[r2SCAN] ZnPd₁₂Ni₃ [P4/mmm, No. 123]: ⟨V_Bader⟩(Ni) = 11.1 Å³, ⟨V_Bader⟩(Pd) = 15.1 Å³, ⟨V_Bader⟩(Zn) = 11.1 Å³
[r2SCAN+rVV10] Au(001) on ζ-Fe2N-type V₂C(110): interfacial work of separation = 3.29 J/m^2, work of adhesion (capped at twice the metal surface energy) = 2.79 J/m^2, wetting angle = 0 deg, metal–substrate distance = 1.75 Å
[r2SCAN] RbCuF3 [I4/mcm], at 300 K: median mean free path of heat-carrying phonons = 5.9 nm, v_median of heat-carrying phonons = 2.3 km/s, median lifetime of heat-carrying phonons = 2.8 ps
[r2SCAN+U] CrCd₂NaF₈ [Cmmm, No. 65]: effective density of states for holes at T = 300 K = 1.7e+21 per cm³, ΔE to next VB (same spin) = 0.00 eV, energy distance to the opposite-spin VBM = 1.39 eV
[r2SCAN] Ti₅PtSr₆O₁₈ [C2/m, No. 12]: mean atomic volume = 12.0 A^3/atom
[ensemble Monte Carlo (on r2SCAN's valleys corrected by HSE06)] AlSiTe₃ [P-31m, No. 162] (remark: with couplings borrowed from higher states): electron drift velocity at 100 kV/cm = 0.66 10⁷ cm/s
[r2SCAN+SOC] T2-Al₂MgC₂, electrons in the conduction band: S at carrier concentration 1e+18 cm⁻³ and T = 600 K = -619 uV/K, S at carrier concentration 1e+19 cm⁻³ and T = 600 K = -421 uV/K, S at carrier concentration 1e+20 cm⁻³ and T = 600 K = -230 uV/K, S at carrier concentration 1e+21 cm⁻³ and T = 600 K = -81 uV/K
[r2SCAN] RuY₃ [Cmcm, No. 63]: elastic stiffness C44 = 17.8 GPa, elastic stiffness C55 = 33.8 GPa, elastic stiffness C66 = 29.3 GPa
[r2SCAN] WAgPtNi [I-4m2]: density = 15.72 g/cm3, mean nearest-neighbour (NN) spacing = 2.686 Å, lattice parameter along the a axis = 3.799 Å, c-axis lattice parameter = 7.983 Å, average nearest-neighbor distance at the 12-coordinate Ag site = 2.732 Å
[HSE06] MoWPbSrO₈ [I-4, No. 82], on the lattice of BaSrWMoO8: frequency of the lowest Γ-point optical mode (negative values denote imaginary frequencies) = 16.85 cm⁻¹
[r2SCAN+rVV10] CsTl2IF2 [P21/m]: ⟨V_Bader⟩(Cs) = 34.9 Å³, ⟨V_Bader⟩(Tl) = 31.5 Å³, ⟨V_Bader⟩(I) = 51.6 Å³, ⟨V_Bader⟩(F) = 15.8 Å³
[r2SCAN and r2SCAN+rVV10] Sr2InSbS5 [Cmc21]: index of refraction for a-polarized light = 2.775, refractive index for polarisation parallel to the b-axis = 2.484, refractive index nc (E ∥ c) = 2.515
[r2SCAN+U] Pu₄LiO₁₂ [P-1, No. 2]: energy above the convex hull = 164 meV atom⁻¹, density = 7.45 g/cm3
[r2SCAN] Cr₃GeC₂ [P6₃/mmc, No. 194]: D(EF) = 0.65 per eV per atom
[r2SCAN] Al₄InPd₅ [P4/mmm, No. 123]: elastic stiffness C11 = 204 GPa, elastic stiffness C12 = 140 GPa, elastic stiffness C13 = 135 GPa, elastic stiffness C33 = 202 GPa, elastic stiffness C44 = 72.7 GPa, elastic stiffness C66 = 78.1 GPa
[r2SCAN+rVV10] C₁₃H₁₈N₄O₂S [P-1, No. 2]: computed energy gap = 3.52 eV
[r2SCAN] SrRh4Sn6 [I-42m]: G = 57.9 GPa, E = 148 GPa, Poisson's ratio (μ) = 0.28, density = 8.47 g/cm3, bulk modulus B = 111 GPa, universal anisotropic index = 0.45
[r2SCAN+U] GaNi₂O₄ [Fd-3m, No. 227], neutral vacancy on the Ni sublattice (V_Ni), Ni-rich: unrelaxed defect formation energy = 5.55 eV
[r2SCAN] MoV₃Ta₂ [R-3m, No. 166]: mean atomic volume = 15.4 A^3/atom
[r2SCAN] Ge₃Se₂S [C2/m, No. 12] (remark: has imaginary modes): most negative vibrational frequency of the lattice = -129 cm⁻¹
[r2SCAN+rVV10] CuPdTe4 [P2/m]: 450 nm reflectance = 55 %, 550 nm reflectance = 56 %, 633 nm reflectance = 58 %, 650 nm reflectance = 58 %
[r2SCAN] CuNi₂Ta [I-4m2, No. 119], on the lattice of ZrNi2Cu: mean ρ0 × λ over crystal directions = 14.11 10⁻¹⁶ Ω m², resistivity–mean free path product in the basal plane = 10.74 10⁻¹⁶ Ω m², ρ0 × λ (∥ c) = 37.87 10⁻¹⁶ Ω m²
[r2SCAN] Y4C2SbS [P-6m2]: unscreened free-carrier plasma energy ħω_p = 3.12 eV, minimum Drude plasma frequency over polarization directions = 0.63 eV, lowest bulk plasmon energy = 16.11 eV, fraction of incident sunlight absorbed by an opaque specimen = 58 %, visible transmittance T_vis at a film thickness of 10 nm = 43 %, width of the energy range where the principal components of Re ε differ in sign = 0.26 eV
[r2SCAN+rVV10] TiY₃K₃S₈ [R-3m, No. 166]: electron density-of-states effective mass = 2.0 m_e, effective density of states for electrons at T = 300 K = 6.9e+19 per cm³, spacing of the two lowest CBs = 0.05 eV, effective mass (holes) = 0.85 m_e, valence-band density-of-states effective mass = 2.0 m_e, effective density of states for holes at T = 300 K = 6.9e+19 per cm³
[r2SCAN] Fe2RuGa [P4/mmm]: unscreened free-carrier plasma energy ħω_p = 4.69 eV, minimum Drude plasma frequency over polarization directions = 4.07 eV, lowest bulk plasmon energy = 18.42 eV, −ε′/ε″ (633 nm) = 0.15, fraction of incident sunlight absorbed by an opaque specimen = 38 %, visible transmittance T_vis at a film thickness of 10 nm = 20 %
[r2SCAN] GaFe₄Ti [F-43m, No. 216]: logarithmic derivative of the magnetic moment with respect to volume = 1.30, bulk modulus B = 144 GPa
[r2SCAN+rVV10] film of BaAg₅(11-21) on Hf₂Te(100): interfacial work of separation = 1.48 J/m^2, shortest interatomic distance across the interface = 2.78 Å, work function of the film minus that of the substrate = -0.78 eV
[r2SCAN+rVV10] BiSr₄SbN [Cmcm, No. 63]: orbital-resolved DOS at EF for Sr 4d (eV⁻¹ per Sr atom) = 0.18, orbital-resolved DOS at EF for Bi 6s (eV⁻¹ per Bi atom) = 0.004, orbital-resolved DOS at EF for Bi 6p (eV⁻¹ per Bi atom) = 0.92, orbital-resolved DOS at EF for Sb 5s (eV⁻¹ per Sb atom) = 0.004, orbital-resolved DOS at EF for Sb 5p (eV⁻¹ per Sb atom) = 0.75, orbital-resolved DOS at EF for N 2p (eV⁻¹ per N atom) = 1.13
[LDA] cubic antiperovskite Mg₃NSb: mean atomic volume = 16.3 A^3/atom
[r2SCAN] VMnMgS₄ [Imm2, No. 44], at 300 K (remark: metallic, and in good metals electrons carry most of the heat; the lattice part leaves out scattering by electrons, so may be too high): a-axis lattice thermal conductivity of a single 100 nm grain = 3.3 W m⁻¹ K⁻¹, intragranular κ_lat along the b axis (grain size 100 nm) = 3.0 W m⁻¹ K⁻¹, intragrain lattice thermal conductivity along c for a grain size of 100 nm = 3.1 W m⁻¹ K⁻¹
[PBEsol] IrLiTl₂Cl₆ [I4/m, No. 87]: elastic constant C13 = 24.96 GPa, elastic constant C33 = 31.24 GPa, elastic constant C44 = 5.55 GPa, Poisson's ratio νH in the Hill approximation = 0.380, longitudinal acoustic velocity (polycrystalline average) = 2.603 km/s, polycrystalline transverse sound velocity = 1.145 km/s
[r2SCAN] GaAu [Pnma, No. 62]: principal EFG component Vzz at the Ga site = -3.89 ×10²¹ V/m², EFG asymmetry (Ga) = 0.04, magnitude of the Ga quadrupole coupling constant = 16.1 MHz, highest Ga NQR frequency = 8.05 MHz